Crystal & Space group & Theory & Result & lab value \\
\hline
tetragonal SiO$_2$ (silicon dioxide) & I$\bar{4}$2d, #122 & r2SCAN shifted to the HSE06 gap & refractive index at long wavelengths 1.45; electronic permittivity 2.11; refractive index at 589 nm 1.46; birefringence at long wavelengths 0.005; birefringence at 589 nm 0.005; Abbe number 90 & SiO2 (phase not stated): electronic permittivity = 2.3 (square of refractive index), size of the birefringence = 0.009; SiO2 (quartz, P3121): refractive index = 1.544 (at 589 nm, birefringent) \\
trigonal ScAgS$_2$ & P$\bar{3}$m1, #164 & r2SCAN shifted to the HSE06 gap & refractive index at long wavelengths 2.81; electronic permittivity 7.91; refractive index at 589 nm 3.21; birefringence at long wavelengths 0.064; birefringence at 589 nm 0.172; onset of direct absorption at 1 per μm 2.34 eV & - \\
monoclinic GaTl$_2$NaI$_4$ & P2/m, #10 & r2SCAN+rVV10 shifted to the HSE06 gap & refractive index at long wavelengths 2.38; electronic permittivity 5.66; refractive index at 589 nm 2.60; birefringence at long wavelengths 0.044; birefringence at 589 nm 0.047; onset of direct absorption at 1 per μm 2.46 eV & - \\
monoclinic CeLi$_2$K$_2$S$_4$ & C2/m, #12 & r2SCAN shifted to the HSE06 gap & refractive index at long wavelengths 2.15; electronic permittivity 4.62; refractive index at 589 nm 2.34; birefringence at long wavelengths 0.139; birefringence at 589 nm 0.230; onset of direct absorption at 1 per μm 2.59 eV & - \\